compound	space group	method	result
ZnHgSe2	P-4m2	revPBE+D3	unit cell volume 100.4 Å³; number of formula units Z 1; volume per atom 25.10 Å³
tetragonal Rb₄KNaLi₂Te₄	No. 121	hybrid DFT (HSE06)	conventional cell volume 898.4 Å³; number of formula units Z 2
orthorhombic Sc₆Ni₅Sn	No. 65	DFT (r2SCAN)	unit-cell volume (24 atoms) 402.2 Å³; volume per atom 16.76 Å³
hexagonal Zr₅CuSn₃	No. 193	DFT (r2SCAN)	unit cell volume 380.7 Å³; number of atoms in the cell 18
trigonal Nb₃MoPdHg₃C₂	No. 164	DFT (r2SCAN)	unit cell volume (Z = 2) 321.4 Å³
tetragonal Zr₂GeAs₃	No. 115	DFT (r2SCAN)	conventional cell volume (6 atoms) 114.3 Å³
rhombohedral Si₅C₃Ge₂	No. 160	DFT (PBEsol)	unit cell volume (hexagonal axes, 30 atoms) 459.4 Å³
orthorhombic Ba₂GeS₄	No. 62	r2SCANh	cell volume V 769.2 Å³; number of atoms in the cell 28; volume per atom 27.47 Å³
YFe2Al	R-3m	DFT (r2SCAN)	unit cell volume (hexagonal axes) 594.0 Å³; number of formula units Z 9; volume per atom 16.50 Å³
hexagonal TiVB₄	No. 191	OFR2	conventional cell volume (Z = 1) 48.75 Å³
orthorhombic Zr₃CoGe₂	No. 62	DFT (PBEsol)	cell volume (Z = 4) 428.1 Å³
In2BiTe	R-3m	r2SCAN+rVV10	volume of the unit cell (hexagonal axes) 357.2 Å³; number of formula units Z 3
monoclinic Sc₂Ge₂Se₇	No. 12	DFT (r2SCAN)	unit cell volume 599.7 Å³; number of formula units Z 2
cubic Cu₆GaO₈	No. 225	DFT (r2SCAN)	unit cell volume (60 atoms) 732.0 Å³; volume per atom 12.20 Å³
tetragonal AgZnPS₄	No. 82	WC	unit cell volume 300.9 Å³; number of formula units Z 2; volume per atom 21.49 Å³
hexagonal Ti₄ZnInC₂	No. 187	DFT (PBEsol)	volume of the conventional unit cell 112.5 Å³; number of atoms in the cell 8; volume per atom 14.06 Å³
tetragonal InSc₂AlN₄	No. 115	MACE-MPA-0 (machine-learned potential)	conventional cell volume (8 atoms) 110.3 Å³
tetragonal LiFe(O₂)₂	No. 86	hybrid DFT (HSE06)	cell volume (Z = 2) 162.6 Å³
Heusler MgNi₂In	-	DFT (r2SCAN)	unit cell volume 228.8 Å³; number of atoms in the cell 16; volume per atom 14.30 Å³
monoclinic In₅Ga₃Bi₈	No. 12	DFT (PBEsol)	cell volume 900.4 Å³; number of atoms in the cell 32
Ag2Zn8Al	C2/m	DFT (r2SCAN)	conventional cell volume 328.0 Å³; number of atoms in the cell 22
monoclinic WTa₂Al₈	No. 12	DFT (r2SCAN)	unit cell volume (Z = 2) 340.9 Å³; volume per atom 15.50 Å³
monoclinic Mg₃Sn₃Se₂Te₄	No. 12	hybrid DFT (HSE06)	volume of the conventional unit cell 666.4 Å³; number of formula units Z 2
SnPtTe4	P-3m1	DFT (LDA)	cell volume V 161.1 Å³; number of atoms in the cell 6
rhombohedral Sc₄Pd₂CuIn	No. 166	DFT (PBEsol)	unit cell volume (hexagonal axes, 24 atoms) 437.9 Å³; volume per atom 18.25 Å³
triclinic Cs₂Sn₂Te₅S	No. 1	PET-OMat-S (machine-learned potential)	unit-cell volume 440.8 Å³; number of atoms in the cell 10
cubic SrNbO₃	-	vdW-DF-cx	conventional cell volume 65.43 Å³; number of formula units Z 1; volume per atom 13.09 Å³
RbNa(NO3)2	P-6m2	DFT (r2SCAN)	conventional cell volume 153.8 Å³; number of formula units Z 1
orthorhombic ZrPb₂	No. 63	MACE-MPA-0 (machine-learned potential)	unit cell volume 304.3 Å³; number of formula units Z 4
orthorhombic Ti₃Pb	No. 63	DFT (r2SCAN)	unit cell volume 294.1 Å³; number of formula units Z 4
orthorhombic LaSn₂	No. 63	DFT (r2SCAN)	conventional cell volume 363.4 Å³; number of atoms in the cell 12
trigonal Hf₃TaAl₂C₂	No. 164	DFT (PBEsol)	unit cell volume 251.1 Å³; number of formula units Z 2